Calculated properties

* Hf6ON2(10-10) (P-31m): r²SCAN surface energy 2.05 J/m²
* Co5Ni2 intermetallic (C2/m), (112) surface plane: r²SCAN surface energy 2.28 J/m²
* GdBiO4 (C2/c), (110) surface, ending in O over Bi: r²SCAN surface energy 1.14 J/m²
* Ga4As3P(100) (P-43m), top layer a half layer of As, then 2 Ga: r²SCAN surface energy 1.09 J/m²